β-CoAl, Ta substitutional on Co (Ta_Co), 1 out of 16
functional: PBEsol+DMFT
largest long-lived d-shell local moment in the paramagnetic state: 0.281 μB
largest equal-time local magnetic moment of any d shell: 1.359 μB

Fe4IrCd5 (P4/mmm, No. 123)
functional: PBEsol+DMFT
largest long-lived d-shell local moment in the paramagnetic state: 2.411 μB
largest equal-time local magnetic moment of any d shell: 2.600 μB